Pt4MnCa2Ge3 (P-4m2, #115) was studied in DFT (r2SCAN), where its absolute local spin moment on Mn including SOC equals 3.92 μB. Within r2SCAN+rVV10, ordered Cs0.5Rb0.5GdTe2 (P-6m2, #187) is found to have an absolute local spin moment on Gd including SOC of 7.00 μB. Within DFT (r2SCAN), GdPt2InSi (P4/nmm) is found to have an absolute local spin moment on Gd including SOC of 7.07 μB. Within DFT (r2SCAN), FeW2B2 (P4/mbm, #127) is found to have an absolute local spin moment on Fe including SOC of 2.38 μB. Within DFT (r2SCAN), Cu10ZnFe4Sn5S20 (I-42m) is found to have an absolute local spin moment on Fe including SOC of 3.22 μB. Within r2SCAN+rVV10, NpPdPbSe3 (P21/m, #11) is found to have an absolute local spin moment on Np including SOC of 3.19 μB. U2PaK3O9 (P-3m1, #164) was studied in DFT (r2SCAN), where its absolute local spin moment on U including SOC equals 0.85 μB. Within r2SCAN+rVV10, PuY2Cs3Se6 (C2/m, #12) is found to have an absolute local spin moment on Pu including SOC of 4.65 μB and a total spin mag. moment incl. SO coupling of 4.86 μB per formula unit. Within DFT (r2SCAN), Ra2CmO4 (Pbam, #55) is found to have a size of the spin moment μ_S per curium atom with spin-orbit interaction included of 5.31 μB. Pu3ZnK4O12 (Im-3m, #229) was studied in r2SCAN+U, where its absolute local spin moment on Pu including SOC equals 1.87 μB. Cu2CeTlCl8 (Cmmm, #65) was studied in r2SCAN+U, where its absolute local spin moment on Cu including SOC equals 0.35 μB. Tl2TcBr5Cl (I4mm) was studied in r2SCAN+rVV10, where its absolute local spin moment on Tc including SOC equals 2.03 μB. Cm3ReN6 (Cmc21, #36) was studied in DFT (r2SCAN), where its size of the spin moment μ_S per curium atom with spin-orbit interaction included equals 5.86 μB and its total spin mag. moment incl. SO coupling equals 18.50 μB per formula unit. Within r2SCAN+rVV10, Cs4Pa3USe12 (Im-3m) is found to have an absolute local spin moment on U including SOC of 1.18 μB. AuPtPd6 (P4/mmm, #123) was studied in DFT (r2SCAN), where its absolute local spin moment on Pd including SOC equals 0.28 μB, its absolute local spin moment on Pt including SOC equals 0.38 μB and its total spin mag. moment incl. SO coupling equals 2.02 μB per formula unit. PuScO5 (C2/c, #15) was studied in DFT (r2SCAN), where its absolute local spin moment on Pu including SOC equals 0.94 μB. Within r2SCAN+rVV10, USr2Na3Te6 (C2/m, #12) is found to have an absolute local spin moment on U including SOC of 1.53 μB. Within DFT (r2SCAN), CeNpO2Te (I4mm) is found to have an absolute local spin moment on Ce including SOC of 0.91 μB and an absolute local spin moment on Np including SOC of 3.16 μB. Pt12RhFe3 (P4/mmm, #123) was studied in DFT (r2SCAN), where its absolute local spin moment on Fe including SOC equals 3.55 μB, its absolute local spin moment on Rh including SOC equals 0.29 μB and its total spin mag. moment incl. SO coupling equals 0.60 μB per formula unit. Within r2SCAN+U, ordered Ba0.5Sr0.5NpO3 (Cmmm, #65) is found to have an absolute local spin moment on Np including SOC of 2.45 μB. Within DFT (r2SCAN), Pt3MnCa2 (R-3m, #166) is found to have an absolute local spin moment on Mn including SOC of 3.92 μB. Within DFT (r2SCAN), Ni8Rh6Pt (P-1) is found to have an absolute local spin moment on Ni including SOC of 0.98 μB, an absolute local spin moment on Rh including SOC of 0.87 μB, an absolute local spin moment on Pt including SOC of 0.38 μB and a total spin mag. moment incl. SO coupling of 12.72 μB per formula unit. Ga2Pt5Ni (Pbam, #55) was studied in DFT (r2SCAN), where its absolute local spin moment on Ni including SOC equals 0.85 μB and its total spin mag. moment incl. SO coupling equals 1.22 μB per formula unit. Within r2SCAN+U, RhNiAc2O6 (P21/c, #14) is found to have an absolute local spin moment on Ni including SOC of 1.65 μB and an absolute local spin moment on Rh including SOC of 0.49 μB.